DFT results

Within r2SCAN, YIr2Al10 (Cmcm) is found to have an elastic constant C11 of 238 GPa, an elastic constant C12 of 78.2 GPa, an elastic constant C13 of 77.1 GPa, an elastic constant C22 of 264 GPa, an elastic constant C23 of 67.7 GPa and an elastic constant C33 of 228 GPa.

PdZrSe2 (P21/c) was studied in r2SCAN+rVV10, where its energy above the hull (EAH) equals 139 meV atom⁻¹, its atomization energy per atom equals 5.02 eV atom⁻¹ and its density equals 6.31 g/cc.

CuAu6Zn2 (P42/mnm) was studied in r2SCAN, where its electric field gradient Vzz at Cu equals 1.22 ×10²¹ V/m², its (Vxx − Vyy)/Vzz at the Cu site equals 0.87, its size of the Cu NMR quadrupolar coupling CQ equals 6.48 MHz, its position of the highest-frequency peak in the copper NQR spectrum equals 3.63 MHz, its electric field gradient Vzz at Zn equals 0.85 ×10²¹ V/m² and its (Vxx − Vyy)/Vzz at the Zn site equals 0.38.

Y8GeSb4Se3 (R-3m) was studied in r2SCAN+rVV10, where its Y 4d contribution to N(EF) in states per eV per Y atom equals 0.37, its Ge 4s contribution to N(EF) in states per eV per Ge atom equals 0.002, its Ge 4p contribution to N(EF) in states per eV per Ge atom equals 0.11, its Sb 5s contribution to N(EF) in states per eV per Sb atom equals 0.002, its Sb 5p contribution to N(EF) in states per eV per Sb atom equals 0.082 and its Se 4p contribution to N(EF) in states per eV per Se atom equals 0.046.

Within PBEsol, MgLaNiSi2 (I-4m2) (on the lattice of MgLaPdSi2) is found to have a density of electronic states g(E) within roughly 0.2 eV on either side of the Fermi level of 0.299 states/eV per atom, a Drude plasma energy ħω_p along the c axis of 3.037 eV, a direction-averaged ρλ of 21.82 10⁻¹⁶ Ω m², an in-plane ρλ product of 20.66 10⁻¹⁶ Ω m² and a ρλ along the c-axis of 24.60 10⁻¹⁶ Ω m².

The O_i defect in a-O-Al-Hf (25 at.% Al and 12.5 at.% Hf, balance O) (mean over sites) was studied in HSE06 (remark: this method failed its lab check; a learned potential made the glass), where its (0/1-) CTL above the VBM equals 2.12 eV, its (0/1-) CTL below the CBM equals 3.61 eV, its (1-/2-) CTL above the VBM equals 1.57 eV, its (1-/2-) CTL below the CBM equals 4.16 eV, its (0/2-) CTL above the VBM equals 1.85 eV and its (0/2-) CTL below the CBM equals 3.88 eV.

Holes trapped by the film itself in a-O-Ti (33.3 at.% Ti, balance O) (mean over sites) was studied in HSE06 (remark: this method missed its lab check; a learned potential made the glass), where its unrelaxed charge transition level from E_VBM, +1 → 0 in the +1 geometry equals 2.78 eV and its vertical charge transition level below the CBM, charge +1 to 0 equals 1.46 eV.

Within GW (G0W0 from HSE06), ordered Al0.5Ga0.5N (R-3m) is found to have a calculated lowest direct bandgap of 4.694 eV.